Simulation summary

crystal	method	remark	static relative permittivity εr
melt-quenched amorphous 62.4TiO2-31.7SiO2-5.8Nb2O5 (mol%)	r²SCAN	a learned potential made the glass	14.883
melt-quenched amorphous 51.1ZnO-40.2SnO2-8.7Ga2O3 (mol%)	r²SCAN	a learned potential made the glass	14.208
amorphous Si88B12 oxynitride with 84% N	r²SCAN	a learned potential made the glass	7.566
melt-quenched amorphous 48.5Al2O3-46.2HfO2-5.4Nb2O5 (mol%)	r²SCAN	a learned potential made the glass	13.004